Calculated properties

Calculations on LaNi₅Al₇ in Imm2 with r²SCAN yield an interband ε2 (0.5 eV) of 107, an interband ε2 (0.75 eV) of 63, an interband ε2 (1 eV) of 43, an interband ε2 (1.25 eV) of 33, an interband ε2 (1.5 eV) of 24 and an interband ε2 (2 eV) of 17.
With r²SCAN, we obtain for SrPdGaSn in R3m an interband ε2 (3 eV) of 8.8 and an interband ε2 (5 eV) of 5.3.
With r²SCAN, we obtain for MgZrNiIr in F4̄3m an interband ε2 (3 eV) of 15 and an interband ε2 (5 eV) of 11.
With r²SCAN, we obtain for ErIr₃B₂ in P6/mmm an interband ε2 (3 eV) of 18 and an interband ε2 (5 eV) of 9.6.
Calculations on CaNiO3 in R-3c with r2SCAN+U yield an interband ε2 (3 eV) of 5.4 and an interband ε2 (5 eV) of 1.4.
With r²SCAN, we obtain for ScCu₃Si₂ in Immm an interband ε2 (0.5 eV) of 42, an interband ε2 (0.75 eV) of 30, an interband ε2 (1 eV) of 26, an interband ε2 (1.25 eV) of 20, an interband ε2 (1.5 eV) of 20 and an interband ε2 (2 eV) of 24.
With r²SCAN, we obtain for TiV₈Mo₃ in P3m1 an interband ε2 (0.5 eV) of 69, an interband ε2 (0.75 eV) of 57, an interband ε2 (1 eV) of 56, an interband ε2 (1.25 eV) of 50, an interband ε2 (1.5 eV) of 46 and an interband ε2 (2 eV) of 35.
Calculations on VMo₅Al₂ in P4̄m2 with r²SCAN yield an interband ε2 (3 eV) of 24 and an interband ε2 (5 eV) of 12.